cubic Fe9Co7 [Pm-3m] by RPBE (remark: on (110)) => C_dl (RPBE) 22.4 μF/cm², E_pzc from RPBE -0.16 V